Compound & Space group & Method & Unit cell volume [Å³] & Number of atoms in the cell & Volume per atom [Å³] \\
\hline
CrPbTlCl$_6$ & P312 & r2SCAN+U+rVV10 & 266.9 & 9 & 29.66 \\